DFT results

Crystal & Space group & System & Theory & Remark & Result \\
\hline
monoclinic Sn$_{2}$AuPdLa & P2$_{1}$/m, No. 11 & - & DFT (r2SCAN) & - & hull distance 34 meV per atom; cohesion energy 4.35 eV/atom; electronic density of states at the Fermi level N(E$_{F}$) 0.44 per eV per atom; band value of the electronic specific heat coefficient 5.15 mJ/(mol K²); volumetric mass density 9.51 g/cm^3; formation energy with SOC -0.766 eV/atom \\
tetragonal FeMnS$_{2}$ & P-4m2, No. 115 & - & r2SCAN+rVV10 & - & heat capacity at 50 K and constant volume 21.2 J/(mol K); heat capacity at 100 K and constant volume 50.4 J/(mol K); heat capacity at 200 K and constant volume 80.4 J/(mol K); heat capacity at 298 K and constant volume 90.0 J/(mol K); heat capacity at 600 K and constant volume 97.2 J/(mol K); heat capacity at 1000 K and constant volume 98.8 J/(mol K) \\
amorphous Ge30Te38Se32 & - & - & r2SCAN+rVV10 & a learned potential made the glass & vibrational entropy S$_{vib}$ at room temperature 5.28 k_B per atom; phonon zero-point energy 24.0 meV per atom \\
orthorhombic AuCu$_{2}$Ge & Pmma, No. 51 & - & PET-MAD, harmonic, on a structure that the potential relaxed and DFT didn't & - & edge ratio ν$_{high}$/ν$_{low}$ of the lowest-lying vibrational band gap predicted by an ML potential (1 for a gapless spectrum) 1; vibrational zero-point energy calculated with a machine learning force field 26.7 meV per atom; vibrational contribution to the entropy at T = 298 K (ML potential) 150.0 J/(mol K) \\
orthorhombic PtCoLa$_{2}$Ge$_{4}$ & Amm2, No. 38 & (010) surface plane, 6.4 Å thick film & PBEsol+DMFT & - & electronic specific heat coefficient 24.576 mJ/(mol K²) \\
tetragonal Ir$_{2}$NiFe & I4/mmm, No. 139 & - & DFT (r2SCAN) & - & hull distance 32 meV per atom; cohesion energy 5.98 eV/atom; electronic density of states at the Fermi level N(E$_{F}$) 0.57 per eV per atom; band value of the electronic specific heat coefficient 5.36 mJ/(mol K²); volumetric mass density 16.11 g/cm^3; formation energy with SOC -0.093 eV/atom \\
tetragonal Ni$_{2}$Zr$_{2}$GeSi & P4mm, No. 99 & - & PBEsol+DMFT & - & electronic specific heat coefficient 9.564 mJ/(mol K²) \\
orthorhombic Sn$_{2}$RhNi & Pmc2$_{1}$, No. 26 & - & DFT (r2SCAN) & - & hull distance 46 meV per atom; cohesion energy 4.47 eV/atom; electronic density of states at the Fermi level N(E$_{F}$) 0.37 per eV per atom; band value of the electronic specific heat coefficient 3.48 mJ/(mol K²); volumetric mass density 9.35 g/cm^3; formation energy with SOC -0.309 eV/atom \\
rhombohedral Al$_{2}$Ni$_{7}$Ca$_{3}$ & R-3m, No. 166 & - & DFT (r2SCAN) & - & hull distance 20 meV per atom; cohesion energy 4.13 eV/atom; electronic density of states at the Fermi level N(E$_{F}$) 0.65 per eV per atom; band value of the electronic specific heat coefficient 18.4 mJ/(mol K²); volumetric mass density 5.40 g/cm^3 \\
Fe5CoNi2 & I4/mmm & +1% biaxial strain in the (001) plane & PBEsol+DMFT & - & electronic specific heat coefficient 170.96 mJ/(mol K²) \\
Fe2Al3 & I4/mmm & (001) surface, 7.1 Å film & PBEsol+DMFT & - & electronic specific heat coefficient 10.970 mJ/(mol K²) \\
rhombohedral OsLi$_{4}$H$_{6}$ & R-3c, No. 167 & - & DFT (r2SCAN) & - & heat capacity at 50 K and constant volume 21 J/(mol K); heat capacity at 100 K and constant volume 54 J/(mol K); heat capacity at 200 K and constant volume 110 J/(mol K); heat capacity at 298 K and constant volume 148 J/(mol K); heat capacity at 600 K and constant volume 211 J/(mol K); heat capacity at 1000 K and constant volume 243 J/(mol K) \\